Calculated properties

* Cu2FeInS4 [No. 121]: r2SCAN shifted to the HSE06 gap refractive index at 589 nm (across c) 4.08, refractive index at 589 nm (along c) 4.73
* As6Co7Mg4 [No. 229]: DFT (r2SCAN) quadrupole coupling size (As) 10.5 MHz, highest NQR line (As) 5.87 MHz
* GeN2Sc3 [No. 194]: Boltzmann equation in r2SCAN share of the lattice thermal conductivity that is tunnelling between modes at 300 K by the Boltzmann equation in r2SCAN 3.00 %, mean width of the phonons, as a share of their frequency, in r2SCAN at 300 K 2.7 %
* CdSb2 [I4122], +1.5% biaxial strain in the (110) plane, other dimensions held: DFT (PBEsol) (remark: without LO-TO splitting) highest zone-center phonon frequency 168 cm⁻¹
* Na2Fe2OSe2 [I4/mmm], at 300 K: DFT (r2SCAN) median speed (heat carriers along the worst direction) 1.6 km/s, median lifetime (heat carriers along the worst direction) 9.9 ps
* Al6Cu [No. 12], 10 GPa: EAM (force field) volume 14.0 Å³ per atom
* PtTe [No. 194], (10-10) slab, film thickness 11.0 Å: DFT (r2SCAN) work function 4.76 eV
* rhombohedral perovskite AlLaO3, Ca–Ca complex (CaLa–CaLa): DFT (r2SCAN) binding energy (positive if they attract) (Ca_La(-1) + Ca_La(-1) → Ca_La–Ca_La(-2)) -0.16 eV
* CrMnRbSe3 [No. 11]: r2SCAN+rVV10 largest spin moment within a sphere 3.96 μB
* Ag2GeHgSe2Te2 [No. 42]: r2SCAN+rVV10 states at the Fermi level per eV per atom of its element (Ag 4d) 0.008, states at the Fermi level per eV per atom of its element (Hg 5d) 0.001, states at the Fermi level per eV per atom of its element (Ge 4s) 0.001, states at the Fermi level per eV per atom of its element (Ge 4p) 0.001, states at the Fermi level per eV per atom of its element (Te 5s) 0.00, states at the Fermi level per eV per atom of its element (Te 5p) 0.037
* CeCo2Ge2 [I4/mmm]: DFT (r2SCAN) electrons per atom (filled shells, Ce 5d) 2.4, band centre from the Fermi level (filled shells, Ce 5d) -2.58 eV, electrons per atom (filled shells, Ce 4f) 1.1, band centre from the Fermi level (filled shells, Ce 4f) -0.52 eV, electrons per atom (filled shells, Co 3d) 7.9, band centre from the Fermi level (filled shells, Co 3d) -1.78 eV
* Al2Ba3O8Th [No. 164]: DFT (r2SCAN) electron mass (in the ab plane) 0.44 m_e, electron mass (along c) 0.70 m_e
* CHo2N6Si4 [No. 14], Ho vacancy (VHo), 4e (0.17, 0.07, 0.91): hybrid DFT (HSE06) (remark: 4f levels left out) transition level above valence band (+2/+1) 0.54 eV, transition level below conduction band (+2/+1) 3.88 eV, transition level above valence band (+1/-2) 0.71 eV, transition level below conduction band (+1/-2) 3.71 eV, transition level above valence band (-2/-3) 1.57 eV, transition level below conduction band (-2/-3) 2.86 eV
* C15 Fe2Lu [No. 227]: DFT (r2SCAN) formation energy -0.06 eV per atom
* BaNiOS3Sr2 [No. 15]: DFT (PBEsol) density 4.318 g/cm³, mean distance to the nearest neighbour 2.323 Å, lattice constant a 12.84 Å, lattice constant b 9.025 Å, lattice constant c 7.387 Å, β of the conventional cell 119.7 °
* ordered PbSnSe0.5Te1.5 [No. 12], (010) slab, film thickness 11.1 Å: HISS surface electron affinity 4.25 eV
* PtRuScZr [No. 216], (001) in-plane biaxial strain of +2%: PET-OMat-S (machine-learned potential) (remark: without LO-TO splitting) highest zone-center phonon frequency 254 cm⁻¹
* Cu2HgO4 [I41/a], (211) surface: DFT (r2SCAN) work function 6.18 eV
* CaGe2O5 [No. 55], Cd substituting for Ca (CdCa), 1 of 4 replaced: hybrid DFT (HSE06) calculated widest gap near the Fermi level 4.556 eV, calculated gap between filled and empty levels 4.556 eV
* Mg4HgS5 [R3m], Co on Mg's site, site 3a at 0 0 0: r2SCAN with HSE06 band edges zero phonon line (electron capture at charge +1) 2.12 eV, relaxation energy (electron capture at charge +1) 0.25 eV, mean phonon energy (electron capture at charge +1) 39 meV, lower bound on the Huang Rhys factor (electron capture at charge +1) 6.4, classical barrier to nonradiative capture (electron capture at charge +1) 3.54 eV, emission peak if radiative (electron capture at charge +1) 1.87 eV
* La3O6Y [No. 206], T = 300 K: DFT (r2SCAN) frequency below which heat is carried (50%) 45 cm-1, frequency below which heat is carried (90%) 105 cm-1
* C3GeSi3Sn5 [No. 8], (010) in-plane biaxial strain of +2%: CHGNet 0.3.0 (machine-learned potential) (remark: without LO-TO splitting) highest zone-center phonon frequency 526 cm⁻¹
* Ir2MnRu [No. 139]: DFT (r2SCAN) absorption of a small sphere in water (400 to 700 nm) 7.0 μm²/μm³, absorption of a small sphere in water (700 to 1350 nm) 2.5 μm²/μm³
* Ag3FO4S [No. 215], biaxially strained by -3.6% in the (001) plane, cell otherwise fixed: DFT (PBEsol) calculated smallest direct gap 1.701 eV